First-principles data

Task: estimate the r²SCAN result for a film of TiSi on AlAs(110).
Answer: interface energy 1.45 J/m²

Q: What does r²SCAN give for Ti3Rh5 on ZnO(0001)?
A: The interface energy is -0.67 J/m².